1. monoclinic Au6In2Ge [#12]: HSE06 volume of the unit cell 344.8 Å³, number of atoms in the cell 18
2. La3Ge2Si4 [C2/m]: r2SCAN volume of the unit cell 406.6 Å³, number of atoms in the cell 18
3. orthorhombic Cd3ZnS4 [#25]: PET-OMat-S+D3(BJ) (machine-learned potential) volume of the unit cell 188.9 Å³, number of formula units Z 1, volume per atom 23.62 Å³
4. Mn5Co [P-62m]: r2SCAN volume of the unit cell 61.70 Å³, number of atoms in the cell 6
5. tetragonal CrFeRhGe [#119]: r2SCAN volume of the unit cell (8 atoms) 106.2 Å³, volume per atom 13.27 Å³
6. monoclinic Ni2ZnSn2Pb2 [#8]: MACE-MPA-0 (machine-learned potential) volume of the unit cell (Z = 2) 302.4 Å³
7. orthorhombic Ca2Zn3Al5 [#72]: r2SCAN volume of the unit cell 778.0 Å³, number of atoms in the cell 40, volume per atom 19.45 Å³
8. tetragonal Li4SrN2 [#141]: PBEsol+D3 volume of the unit cell 379.9 Å³, number of atoms in the cell 28